Compound & Symmetry & Functional & Result \\
\hline
triclinic SrCo$_2$SbF$_8$ & P$\bar{1}$, triclinic & r2SCAN+U & unit cell volume (Z = 1) 165.7 Å³ \\
GdAuSn & P63mc & DFT (r2SCAN) & unit cell volume (Z = 2) 143.6 Å³ \\
tetragonal Ga$_8$P$_7$Sb & I$\bar{4}$2m, tetragonal & DFT (r2SCAN) & unit cell volume 677.3 Å³; number of formula units Z 2; volume per atom 21.16 Å³ \\
half-Heusler TiCoAs & F-43m & DFT (PBEsol) & unit cell volume 170.3 Å³; number of formula units Z 4 \\